r2SCAN meta-GGA predicts that tetragonal Ba2Pd4Ga3Si in P-4m2, no. 115 has a mean atomic volume of 21 Å³ per atom.
dielectric-dependent PBE0 predicts that the SiO2/AlGaAs2 interface (remark: a learned potential made the glass; this method failed its lab check) has a calculated electronic band gap of the insulating layer of 9.830 eV.
r2SCAN+rVV10 gives trigonal KCdSbBr6 in P312, no. 149 a minimum cadmium–bromine bond distance d_min of 2.78 Å, a minimum antimony–bromine bond distance d_min of 2.82 Å and a minimum potassium–bromine bond distance d_min of 3.23 Å.
DFT (PBEsol) gives the (11-20) surface of SrBeSbH in P3m1 (8.4 Å film) a surface energy σ of 0.8 J m⁻².
r2SCAN+rVV10 with HSE06 band edges gives a C2/c Ta2O5(100)/Fm-3m HfO2(110) junction a VBO (Ta2O5 relative to HfO2) of -0.20 eV and a CBO (Ta2O5 relative to HfO2) of -0.94 eV.
r2SCAN meta-GGA predicts that the (111) facet of MnP-type nickel monosilicide (NM calculation) has an E_vac − EF of 4.7 eV. In experiments on NiSi (Pnma), the work function is 4.84 eV (approximate value).
r2SCAN+rVV10 gives MoO3 in Pc a density of states effective mass for electrons of 5.8 m0, a conduction band effective density of states Nc at 300 K of 3.5e+20 cm⁻³, an energy difference between the first and second conduction bands of 0.02 eV, a hole effective mass of 3.9 m0, a hole DOS effective mass of 4.7 m0 and an effective density of states at the valence band edge at 300 K of 2.5e+20 cm⁻³.
rMS-RPBEl predicts that monoclinic AsSe2 in C2, no. 5 has an orientationally averaged effective hole mass (harmonic average) of 0.558 m0.